diyttrium tritelluride (Y$_2$Te$_3$) in No. 11 was studied in r2SCAN+rVV10, where its calculated band gap E$_g$ equals 1.1 eV.

Within r2SCAN+rVV10, rhombohedral Na2UI6 in R-3, rhombohedral is found to have a hole effective mass in the ab plane of 18 m0 and an effective mass of holes in the c direction of 6.0 m0.

Sr$_3$TiSiO$_7$ in No. 107 was studied in HSE06 (remark: doubtful), where its hole effective mass m$_h$* harmonically averaged over directions equals 4.967 m0.

Within r2SCAN with HSE06 band edges, a vacancy on the Ca sublattice in Ca$_2$TiO$_4$ in No. 62 (4a (0, 0, 0)) (remark: further charges may be stable) is found to have a ZPL energy for electron capture by the -1 charge state of 3.75 eV, a lattice reorganization energy λ (e⁻ capture, initial q = -1) of 0.92 eV, an avg. phonon energy (e⁻ capture at q = -1) of 67 meV, a lower limit on the Huang–Rhys factor for electron capture by a center of charge -1 of 13.6, a classical barrier height E$_b$ for radiationless electron capture at defect charge -1 of 2.20 eV and a free-to-bound emission peak (radiative electron capture, initial q = -1) of 2.84 eV.